TaV$_{2}$O$_{6}$ (Amm2) by r2SCAN+U → stiffness matrix element C$_{11}$ 414 GPa, stiffness matrix element C$_{12}$ 155 GPa, stiffness matrix element C$_{13}$ 147 GPa, stiffness matrix element C$_{22}$ 465 GPa, stiffness matrix element C$_{23}$ 51.5 GPa, stiffness matrix element C$_{33}$ 368 GPa